Calculated properties

With r2SCAN meta-GGA, we obtain for Ge2BiAsTe5 [Cm] a ⟨dNN⟩ (As site, 6-fold coordination) of 3.062 Å.